r2SCAN+rVV10 predicts that an As2Te3(001)/Ba2PCl(0001) stack has a work per unit area to separate the interface into two free surfaces of 0.217 J m⁻², a smallest cross-interface atomic separation of 3.02 Å and an interfacial dipole shift of 0.374 eV.
r2SCAN+rVV10 gives Fm-3m Pt(100) on I4/mmm Y2BiO2(001), fit 2 a work per unit area to separate the interface into two free surfaces of 4.31 J m⁻², a smallest cross-interface atomic separation of 3.08 Å and a contact potential difference of 1.77 eV.
r2SCAN+rVV10 predicts that a Sm(0001)/Ba3SnO(110) stack has a work per unit area to separate the interface into two free surfaces of 0.796 J m⁻², a smallest cross-interface atomic separation of 3.30 Å and a contact potential difference of 1.61 eV.
r2SCAN+rVV10 predicts that a Nb2C(100)/MgAl2C2(10-11) stack (remark: this method failed a lab check: work of separation) has a work per unit area to separate the interface into two free surfaces of 2.95 J m⁻².
r2SCAN+rVV10 gives a MgTe(11-20)/GaP(100) stack a work per unit area to separate the interface into two free surfaces of 0.940 J m⁻², a smallest cross-interface atomic separation of 2.55 Å and an interfacial dipole shift of 0.329 eV.
r2SCAN+rVV10 gives a ScN(100)/Si(110) stack, coincidence cell 2 a work per unit area to separate the interface into two free surfaces of 1.59 J m⁻², a smallest cross-interface atomic separation of 1.79 Å and an interfacial dipole shift of -1.44 eV.
r2SCAN+rVV10 gives a SnSe2(0001)/ScPO4(100) stack a work per unit area to separate the interface into two free surfaces of 0.274 J m⁻², a smallest cross-interface atomic separation of 3.12 Å and an interfacial dipole shift of 0.0355 eV.
r2SCAN+rVV10 gives a SrTiO3(110)/Sr3V2O8(01-12) stack a work per unit area to separate the interface into two free surfaces of 1.31 J m⁻², a smallest cross-interface atomic separation of 2.27 Å and an interfacial dipole shift of 0.902 eV.
r2SCAN+rVV10 gives a Ge(100)/BaAgP(10-10) stack a work per unit area to separate the interface into two free surfaces of 1.29 J m⁻², a smallest cross-interface atomic separation of 2.37 Å and an interfacial dipole shift of 0.911 eV.
r2SCAN+rVV10 gives P63/m Si3N4(10-10) on I222 Ag2BaSnSe4(100) a work per unit area to separate the interface into two free surfaces of 1.25 J m⁻², a smallest cross-interface atomic separation of 1.84 Å and an interfacial dipole shift of 1.69 eV.
r2SCAN+rVV10 gives a LaMg(110)/Bi2Te3(0001) stack (remark: this method failed a lab check: work of separation) a work per unit area to separate the interface into two free surfaces of 1.46 J m⁻².
r2SCAN+rVV10 predicts that a CdZnTe2(100) [zincblende (110)]/HgCdTe2(001) [zincblende (100)] stack has a work per unit area to separate the interface into two free surfaces of 0.21 J m⁻², a smallest cross-interface atomic separation of 2.84 Å and an interfacial dipole shift of 0.17 eV.
r2SCAN+rVV10 gives a TaO2(101)/Mg4Nb2O9(0001) stack, coincidence cell 2 (remark: this method failed a lab check: work of separation) a work per unit area to separate the interface into two free surfaces of 1.24 J m⁻².
r2SCAN+rVV10 gives a MnPS3(001)/hexagonal Si3N4(10-10) stack a work per unit area to separate the interface into two free surfaces of 0.54 J m⁻², a smallest cross-interface atomic separation of 2.41 Å and an interfacial dipole shift of -1.31 eV.
r2SCAN+rVV10 gives Ir(111)/HfO2(111) (baddeleyite type) (remark: this method failed a lab check: a work of adhesion's change between two substrates) a reversible work per unit area to separate the interface into two free surfaces of 1.40 J m⁻², a W_adh (upper limit 2 × metal surface energy) of 1.40 J m⁻² and a Young's contact angle of 121 °.
r2SCAN+rVV10 predicts that Pm-3m NbIr3(100) on P-3m1 ZrSe2(0001) (remark: this method failed a lab check: work of separation) has a work per unit area to separate the interface into two free surfaces of 1.67 J m⁻².
r2SCAN+rVV10 gives a Ti3Al(10-10)/CuSbS2(001) stack (remark: this method failed a lab check: work of separation) a work per unit area to separate the interface into two free surfaces of 3.40 J m⁻².
r2SCAN+rVV10 predicts that P63/mmc CrSb(10-10) on P63/mcm Zr5Ge3(10-10) has a work per unit area to separate the interface into two free surfaces of 2.79 J m⁻², a smallest cross-interface atomic separation of 2.78 Å and a contact potential difference of 1.49 eV.
r2SCAN+rVV10 gives Ru(0001) on ZnF2(100) (rutile structure) (remark: this method failed a lab check: a work of adhesion's change between two substrates) a reversible work per unit area to separate the interface into two free surfaces of 0.94 J m⁻², a W_adh (upper limit 2 × metal surface energy) of 0.94 J m⁻² and a Young's contact angle of 135 °.
r2SCAN+rVV10 predicts that Co(0001) on Li2CO3(001) (zabuyelite structure) (remark: this method failed a lab check: a work of adhesion's change between two substrates) has a reversible work per unit area to separate the interface into two free surfaces of 0.490 J m⁻², a W_adh (upper limit 2 × metal surface energy) of 0.487 J m⁻² and a Young's contact angle of 144 °.
r2SCAN+rVV10 gives an Er2O2Se(0001)/GeSb2Te4(0001) stack a work per unit area to separate the interface into two free surfaces of 0.32 J m⁻², a smallest cross-interface atomic separation of 3.24 Å and an interfacial dipole shift of 0.09 eV.
r2SCAN+rVV10 gives a V2AlC(0001)/SiGe(110) stack (remark: this method failed a lab check: work of separation) a work per unit area to separate the interface into two free surfaces of 3.80 J m⁻².
r2SCAN+rVV10 predicts that Tl(0001)/rock salt-type LiF(001) (remark: this method failed a lab check: a work of adhesion's change between two substrates) has a reversible work per unit area to separate the interface into two free surfaces of 0.29 J m⁻², a W_adh (upper limit 2 × metal surface energy) of 0.29 J m⁻² and a Young's contact angle of 113 °.
r2SCAN+rVV10 gives a Cu3Sn(001)/triclinic HfZrO4(101) [baddeleyite (-101)] stack (remark: this method failed a lab check: work of separation) a work per unit area to separate the interface into two free surfaces of 0.854 J m⁻².
r2SCAN+rVV10 predicts that an Al(111)/cubic HfO2(111) stack (remark: this method failed a lab check: work of separation) has a work per unit area to separate the interface into two free surfaces of 0.945 J m⁻².
r2SCAN+rVV10 predicts that a ScSe(100)/CdCN2(01-12) stack (remark: this method failed a lab check: work of separation) has a work per unit area to separate the interface into two free surfaces of 0.96 J m⁻².
r2SCAN+rVV10 gives a V3Sb(100)/hexagonal CdS(11-20) stack (remark: this method failed a lab check: work of separation) a work per unit area to separate the interface into two free surfaces of 2.19 J m⁻².
r2SCAN+rVV10 gives a PtSb(10-10)/Bi2TeO6(110) stack (remark: this method failed a lab check: work of separation) a work per unit area to separate the interface into two free surfaces of 1.07 J m⁻².
r2SCAN+rVV10 predicts that a MgSe(100)/Li2Te(110) stack, coincidence cell 3 has a work per unit area to separate the interface into two free surfaces of 0.300 J m⁻², a smallest cross-interface atomic separation of 2.89 Å and an interfacial dipole shift of 0.223 eV.
r2SCAN+rVV10 predicts that a HfN(100)/HfSiO4(110) stack (remark: this method failed a lab check: work of separation) has a work per unit area to separate the interface into two free surfaces of 1.20 J m⁻².
r2SCAN+rVV10 gives Pd(001) on MgO(110) (rock salt structure) (remark: this method failed a lab check: a work of adhesion's change between two substrates) a reversible work per unit area to separate the interface into two free surfaces of 1.89 J m⁻², a W_adh (upper limit 2 × metal surface energy) of 1.89 J m⁻² and a Young's contact angle of 96 °. Experiment gives Pd on MgO a work of adhesion of 1.34 J/m² ((100) face, solid metal particles, ultrahigh vacuum, GISAXS particle shape).
r2SCAN+rVV10 predicts that a CuInS2(110)/K2Se(110) stack has a work per unit area to separate the interface into two free surfaces of 0.818 J m⁻², a smallest cross-interface atomic separation of 2.63 Å and an interfacial dipole shift of 2.36 eV.